Formula; Space group; Method; Remark; Result
TaScSbO6; P4_2nm, No. 102; r²SCAN; has imaginary modes; most negative vibrational frequency of the lattice -548 cm-1
RuScSr2O6; C2/m, No. 12; r²SCAN; has imaginary modes; "most negative vibrational frequency of the lattice -36 cm-1; ω_max 805 cm-1"
BaZn2F6; P-31m; r²SCAN; has imaginary modes; "most negative vibrational frequency of the lattice -29 cm-1; ω_max 453 cm-1; highest longitudinal-optic mode frequency at the Brillouin zone centre 453 cm-1"
BiBaF6; P4_2/mcm, No. 132; r²SCAN; has imaginary modes; most negative vibrational frequency of the lattice -36 cm-1